Task: estimate the r2SCAN result for monoclinic Eu2 Ir1 Li1 O6 (P2<sub>1</sub>/c, no. 14).
Answer: colour CIELAB (L*) 55, colour CIELAB (a*) -8 and colour CIELAB (C*) 9

Task: estimate the r2SCAN result for tetragonal Al1 Ba4 Mg3 (P4/mmm, no. 123).
Answer: elastic constant C33 25.66 GPa, elastic constant C44 19.56 GPa, Poisson's ratio (Hill average) 0.223, longitudinal speed of sound in a polycrystal 3.227 km/s, transverse speed of sound in a polycrystal 1.928 km/s and elastic Debye temperature 185.3 K

Task: estimate the rSCAN result for trigonal Al3 Ni1 Ru2 (P-3m1, no. 164) (+4.5% equibiaxial strain in (0001)).
Answer: density of states within about 0.2 eV of the Fermi level 0.238 states/eV per atom

Q: What does r2SCAN give for orthorhombic Ge1 O1 Zr3 (Cmcm, no. 63)?
A: The mean Bader charge (Zr) is 1.15 e, the mean Bader charge (Ge) is -1.95 e and the mean Bader charge (O) is -1.49 e.